First-principles data

LDA predicts that Sc2SbBi (P63/mmc) (+1% biaxial strain in the (0001) plane) has a volume of 25.0 Å³/atom.